Simulation summary

orthorhombic ordered Hf0.5Ti0.5Ge2 in Amm2, No. 38 by r2SCAN => distance to the convex hull 52 meV atom⁻¹, cohesive energy 4.86 eV atom⁻¹, N(EF) 0.27 per eV per atom, bare linear specific-heat coefficient γb 1.89 mJ/(mol K²), crystal density 8.44 g/cc, heat of formation with spin-orbit effects included -0.435 eV atom⁻¹
orthorhombic TiPd4Au intermetallic in Cmme, No. 67 by r2SCAN => distance to the convex hull 50 meV atom⁻¹, cohesive energy 4.53 eV atom⁻¹, N(EF) 0.64 per eV per atom, bare linear specific-heat coefficient γb 9.00 mJ/(mol K²), crystal density 12.14 g/cc, heat of formation with spin-orbit effects included -0.447 eV atom⁻¹
orthorhombic La4AsSe3 in Cmmm, No. 65 by r2SCAN+rVV10 => distance to the convex hull 0.0 meV atom⁻¹, cohesive energy 5.71 eV atom⁻¹, N(EF) 0.49 per eV per atom, bare linear specific-heat coefficient γb 9.28 mJ/(mol K²), crystal density 6.33 g/cc
Ti3C2Bi in P63/mmc by r2SCAN => distance to the convex hull 53 meV atom⁻¹, cohesive energy 6.00 eV atom⁻¹, N(EF) 0.49 per eV per atom, bare linear specific-heat coefficient γb 6.96 mJ/(mol K²), crystal density 7.48 g/cc, heat of formation with spin-orbit effects included -0.722 eV atom⁻¹
tetragonal LaYAgAl intermetallic in P4mm, No. 99 by r2SCAN => distance to the convex hull 26 meV atom⁻¹, cohesive energy 4.00 eV atom⁻¹, N(EF) 0.73 per eV per atom, bare linear specific-heat coefficient γb 6.92 mJ/(mol K²), crystal density 5.88 g/cc
SrRuSn3 in I4mm by r2SCAN => distance to the convex hull 50 meV atom⁻¹, cohesive energy 3.94 eV atom⁻¹, N(EF) 0.76 per eV per atom, bare linear specific-heat coefficient γb 8.90 mJ/(mol K²), crystal density 6.98 g/cc, heat of formation with spin-orbit effects included -0.368 eV atom⁻¹
Ce4TiO4S4 in C2/m by r2SCAN => distance to the convex hull 32 meV atom⁻¹, cohesive energy 6.35 eV atom⁻¹, N(EF) 0.63 per eV per atom, bare linear specific-heat coefficient γb 19.4 mJ/(mol K²), crystal density 5.17 g/cc
YbNi4Au in F-43m by r2SCAN => distance to the convex hull 67 meV atom⁻¹, cohesive energy 4.26 eV atom⁻¹, N(EF) 1.56 per eV per atom, bare linear specific-heat coefficient γb 22.02 mJ/(mol K²), crystal density 12.28 g/cc, heat of formation with spin-orbit effects included -0.276 eV atom⁻¹
trigonal CaAlTeO6 in P-31c, No. 163 by r2SCAN => distance to the convex hull 138 meV atom⁻¹, cohesive energy 4.89 eV atom⁻¹, N(EF) 0.54 per eV per atom, bare linear specific-heat coefficient γb 11.52 mJ/(mol K²), crystal density 4.36 g/cc, heat of formation with spin-orbit effects included -2.103 eV atom⁻¹
orthorhombic scandium platinum silicide Sc2Pt3Si5 in Ibam, No. 72 by r2SCAN => distance to the convex hull 36 meV atom⁻¹, cohesive energy 5.72 eV atom⁻¹, N(EF) 0.26 per eV per atom, bare linear specific-heat coefficient γb 6.1 mJ/(mol K²), crystal density 8.36 g/cc, heat of formation with spin-orbit effects included -0.868 eV atom⁻¹
Ni6Rh5Pt in Immm by r2SCAN => distance to the convex hull 38 meV atom⁻¹, cohesive energy 5.06 eV atom⁻¹, N(EF) 1.04 per eV per atom, bare linear specific-heat coefficient γb 29.3 mJ/(mol K²), crystal density 11.69 g/cc, heat of formation with spin-orbit effects included 0.008 eV atom⁻¹
tetragonal Ni7GaAs2Te2 in I4/mmm, No. 139 by r2SCAN => distance to the convex hull 54 meV atom⁻¹, cohesive energy 4.05 eV atom⁻¹, N(EF) 0.34 per eV per atom, bare linear specific-heat coefficient γb 9.6 mJ/(mol K²), crystal density 8.03 g/cc, heat of formation with spin-orbit effects included -0.242 eV atom⁻¹
Sc3Fe8Zn in R3m by r2SCAN => distance to the convex hull 58 meV atom⁻¹, cohesive energy 4.34 eV atom⁻¹, N(EF) 0.51 per eV per atom, bare linear specific-heat coefficient γb 14.4 mJ/(mol K²), crystal density 6.30 g/cc
rhombohedral HfTiCN in R3m, No. 160 by r2SCAN => distance to the convex hull 53 meV atom⁻¹, cohesive energy 7.35 eV atom⁻¹, N(EF) 0.30 per eV per atom, bare linear specific-heat coefficient γb 2.84 mJ/(mol K²), crystal density 9.55 g/cc, heat of formation with spin-orbit effects included -1.488 eV atom⁻¹
orthorhombic scandium zinc gallium oxide Sc4ZnGaO in Cmcm, No. 63 by r2SCAN => distance to the convex hull 95 meV atom⁻¹, cohesive energy 4.53 eV atom⁻¹, N(EF) 0.48 per eV per atom, bare linear specific-heat coefficient γb 7.98 mJ/(mol K²), crystal density 4.29 g/cc
MnPd7As2 in I4/mmm by r2SCAN => distance to the convex hull 19 meV atom⁻¹, cohesive energy 4.17 eV atom⁻¹, N(EF) 0.36 per eV per atom, bare linear specific-heat coefficient γb 8.5 mJ/(mol K²), crystal density 9.87 g/cc
Sr3Cu2Au4 in C2/m by r2SCAN => distance to the convex hull 36 meV atom⁻¹, cohesive energy 3.58 eV atom⁻¹, N(EF) 0.34 per eV per atom, bare linear specific-heat coefficient γb 7.20 mJ/(mol K²), crystal density 8.92 g/cc, heat of formation with spin-orbit effects included -0.594 eV atom⁻¹
CePdPb in P-62m by r2SCAN => distance to the convex hull 0.0 meV atom⁻¹, cohesive energy 4.42 eV atom⁻¹, N(EF) 0.37 per eV per atom, bare linear specific-heat coefficient γb 2.64 mJ/(mol K²), crystal density 10.29 g/cc
orthorhombic Nb12PdIn3 intermetallic in Pmmm, No. 47 by r2SCAN => distance to the convex hull 46 meV atom⁻¹, cohesive energy 5.61 eV atom⁻¹, N(EF) 1.26 per eV per atom, bare linear specific-heat coefficient γb 47.5 mJ/(mol K²), crystal density 8.86 g/cc
orthorhombic yttrium manganese germanide Y2Mn3Ge4 in Cmce, No. 64 by r2SCAN => distance to the convex hull 44 meV atom⁻¹, cohesive energy 4.28 eV atom⁻¹, N(EF) 0.37 per eV per atom, bare linear specific-heat coefficient γb 7.92 mJ/(mol K²), crystal density 6.36 g/cc
orthorhombic scandium rhodium silicide Sc2Rh5Si in Pbam, No. 55 by r2SCAN => distance to the convex hull 0.0 meV atom⁻¹, cohesive energy 5.92 eV atom⁻¹, N(EF) 0.51 per eV per atom, bare linear specific-heat coefficient γb 9.60 mJ/(mol K²), crystal density 9.06 g/cc
orthorhombic Sc4In3Sn intermetallic in Pmm2, No. 25 by r2SCAN => distance to the convex hull 96 meV atom⁻¹, cohesive energy 3.82 eV atom⁻¹, N(EF) 0.85 per eV per atom, bare linear specific-heat coefficient γb 16.08 mJ/(mol K²), crystal density 5.53 g/cc, heat of formation with spin-orbit effects included -0.508 eV atom⁻¹
Nb2CrMn in P4/mmm by r2SCAN => distance to the convex hull 102 meV atom⁻¹, cohesive energy 4.81 eV atom⁻¹, N(EF) 0.46 per eV per atom, bare linear specific-heat coefficient γb 4.32 mJ/(mol K²), crystal density 8.35 g/cc
orthorhombic strontium ruthenium germanide Sr3Ru2Ge7 in Cmmm, No. 65 by r2SCAN => distance to the convex hull 139 meV atom⁻¹, cohesive energy 4.15 eV atom⁻¹, N(EF) 0.48 per eV per atom, bare linear specific-heat coefficient γb 13.7 mJ/(mol K²), crystal density 6.25 g/cc
monoclinic iridium platinum boride IrPtB in P21/m, No. 11 by r2SCAN => distance to the convex hull 62 meV atom⁻¹, cohesive energy 6.56 eV atom⁻¹, N(EF) 0.35 per eV per atom, bare linear specific-heat coefficient γb 2.49 mJ/(mol K²), crystal density 17.28 g/cc, heat of formation with spin-orbit effects included -0.201 eV atom⁻¹
wilkmanite (Ni3Se4) in C2/m by r2SCAN => distance to the convex hull 40 meV atom⁻¹, cohesive energy 3.77 eV atom⁻¹, N(EF) 0.42 per eV per atom, bare linear specific-heat coefficient γb 6.86 mJ/(mol K²), crystal density 6.87 g/cc [experiment: density = 6.88 g/cm³ (wilkmanite)]
MgHf4GaC2 in P-6m2 by r2SCAN => distance to the convex hull 70 meV atom⁻¹, cohesive energy 6.34 eV atom⁻¹, N(EF) 0.39 per eV per atom, bare linear specific-heat coefficient γb 7.36 mJ/(mol K²), crystal density 10.03 g/cc, heat of formation with spin-orbit effects included -0.691 eV atom⁻¹
tetragonal Au2PtIn intermetallic in P4/mmm, No. 123 by r2SCAN => distance to the convex hull 86 meV atom⁻¹, cohesive energy 3.96 eV atom⁻¹, N(EF) 0.49 per eV per atom, bare linear specific-heat coefficient γb 4.64 mJ/(mol K²), crystal density 16.7 g/cc, heat of formation with spin-orbit effects included -0.217 eV atom⁻¹
monoclinic palladium indium antimonide Pd8InSb2 in C2/m, No. 12 by r2SCAN => distance to the convex hull 43 meV atom⁻¹, cohesive energy 4.10 eV atom⁻¹, N(EF) 0.37 per eV per atom, bare linear specific-heat coefficient γb 9.5 mJ/(mol K²), crystal density 10.91 g/cc, heat of formation with spin-orbit effects included -0.432 eV atom⁻¹
Heusler LiRh2Si by r2SCAN => distance to the convex hull 0.0 meV atom⁻¹, cohesive energy 5.16 eV atom⁻¹, N(EF) 0.23 per eV per atom, bare linear specific-heat coefficient γb 2.16 mJ/(mol K²), crystal density 8.45 g/cc
Ti3NbMn2 in P4/mmm by r2SCAN => distance to the convex hull 36 meV atom⁻¹, cohesive energy 4.54 eV atom⁻¹, N(EF) 0.89 per eV per atom, bare linear specific-heat coefficient γb 12.66 mJ/(mol K²), crystal density 6.48 g/cc
orthorhombic CaYGa2 intermetallic in Amm2, No. 38 by r2SCAN => distance to the convex hull 23 meV atom⁻¹, cohesive energy 3.60 eV atom⁻¹, N(EF) 0.42 per eV per atom, bare linear specific-heat coefficient γb 3.96 mJ/(mol K²), crystal density 4.48 g/cc